[optB88-vdW] cubic Laves phase Cr₂Nb: cell volume = 332.9 Å³, number of atoms in the cell = 24
[MACE-MPA-0+D3(BJ) (machine-learned potential)] C6H12N3OP in R3m: volume of the conventional unit cell (hexagonal axes, Z = 3) = 630.6 Å³, volume per atom = 9.139 Å³
[r2SCAN] Ta5Ni4P4 in I4/m: unit cell volume = 342.7 Å³, number of formula units Z = 2, volume per atom = 13.18 Å³
[MACE-MPA-0 (machine-learned potential)] Sn₂InCuO₆ in Pmm2: unit-cell volume (Z = 1) = 145.9 Å³
[r2SCAN] TaW3Si8 in Pmmm: conventional cell volume = 164.0 Å³, number of atoms in the cell = 12
[r2SCAN+U+rVV10] WCoLiCl₆ in P321: cell volume V (18 atoms) = 375.7 Å³
[MS-PBEl] AlPtPdHf in F4̄3m: conventional cell volume = 259.5 Å³, number of formula units Z = 4, volume per atom = 16.22 Å³
[BLYP] SnC₂N₄ in Pn3̄m: volume of the conventional unit cell = 400.2 Å³, number of formula units Z = 2